Calculated properties

With r2SCAN, we obtain for Ta3AlC2 MAX phase (at 600 K) (remark: metallic, and in good metals electrons carry most of the heat; by r2SCAN, their part is 28 W/(m K) at 300 K; the lattice part leaves out scattering by electrons, so may be too high) an a-axis lattice thermal conductivity of 23 W m-1 K-1, a lattice thermal conductivity along [010] of 23 W m-1 K-1 and a lattice thermal conductivity along the c axis of 7.0 W m-1 K-1.
With r2SCAN, we obtain for monoclinic Ca3Ga4Ge2 (space group C2/m) a density of states at the Fermi level of 0.24 per eV per atom.
Calculations on AlB2-type YSi2(10-11) deposited on orthorhombic Ag5SbS4(010) with r2SCAN+rVV10 yield a minimum interfacial distance of 2.15 angstrom and an interfacial dipole of -1.05 eV.
Calculations on tetragonal NbAs(001) deposited on cubic BAs(110) with r2SCAN+rVV10 yield a minimum interfacial distance of 2.16 angstrom.
With r2SCAN+rVV10 shifted to the HSE06 gap, we obtain for rhombohedral Na2AgPmBr6 (space group R3) (remark: 4f levels left out) a photon energy at which the direct absorption coefficient reaches 1 μm⁻¹ of 4.65 eV, a calculated absorption onset relative to the band gap of 0.18 eV, a photon energy at which the direct absorption coefficient reaches 10 μm⁻¹ of 4.81 eV, an optical absorption coefficient for vertical transitions at a wavelength of 589 nm of 0.00 per μm and an ideal solar conversion efficiency of a 0.5 micron thick PV cell without phonon-assisted absorption of 0.0 %.
Calculations on a Ca interstitial (Ca_i) in tetragonal ordered Sr0.8Ca0.2O (space group I4/m) (in the growth that favours it most) with r2SCAN with HSE06 band edges (remark: further charges may be stable) yield a defect formation energy ΔH_D,q (q = +2, E_F = E_V) of -2.51 eV and a defect formation energy ΔH_D,q (q = 0, E_F = E_V) of 7.17 eV.
With rVV10, we obtain for hexagonal CHF3 (space group P6_3) (at 3 GPa) a cell volume per atom of 9.8 Å^3/atom.
Calculations on triclinic PbBi6O12 (space group P-1) with r2SCAN yield a highest principal lattice thermal conductivity (LTC) at room temperature from an r2SCAN phonon BTE calculation of 1.22 W m-1 K-1.
With r2SCAN+rVV10, we obtain for orthorhombic Ca2GaSbSe5 (space group Cmc2_1) a mean phonon frequency ⟨ω⟩ for Ca atoms of 139 cm-1, a mean phonon frequency ⟨ω⟩ for Ga atoms of 177 cm-1, a mean phonon frequency ⟨ω⟩ for Sb atoms of 109 cm-1 and a mean phonon frequency ⟨ω⟩ for Se atoms of 129 cm-1.
Calculations on electrons in Na2PdP2O7 (space group C2/c) with HSE06+SOC (remark: The electrons are so heavy that they may hop rather than move in bands, which the calculation assumes) yield a max. power factor/τ (T = 300 K) of 8.6 ×10¹⁰ W/(m K² s), a max. power factor/τ (T = 600 K) of 8.7 ×10¹⁰ W/(m K² s) and a max. power factor/τ (T = 900 K) of 7.9 ×10¹⁰ W/(m K² s).
Calculations on amorphous Te0.59Sb0.28As0.13 with r2SCAN with HSE06's shift (remark: a learned potential made the glass) yield an index of refraction at 1550 nm of 4.830.
With r2SCAN, we obtain for cubic Pd21Sn2P6 (space group Fm-3m) a reflectivity (450 nm) of 43 %, a reflectivity (550 nm) of 53 %, a reflectivity (633 nm) of 59 % and a reflectivity (650 nm) of 58 %.
Calculations on Cs2BiOF5 (space group I4mm) (on the lattice of Cs2SbOF5) with AM05 yield a calculated bandgap energy of 1.87 eV.
With r2SCAN, we obtain for tetragonal Rb2RaTa2O7 (space group I4/mmm) a distance between the nearest tantalum and oxygen atoms of 1.84 angstrom, a distance between the nearest radium and oxygen atoms of 2.86 angstrom and a distance between the nearest rubidium and oxygen atoms of 2.89 angstrom.
Calculations on orthorhombic Ti4Co3Zn (space group Pmmm) with r2SCAN+SOC yield a spin magnetization of 0.28 T.
With r2SCAN, we obtain for the a-Hf0.8Ba0.2O1.1N0.47–GaN interface (remark: a learned potential made the glass) a mass density of the insulator of 8.27 g cm⁻³ and an ε_∞ of the gate dielectric of 4.57.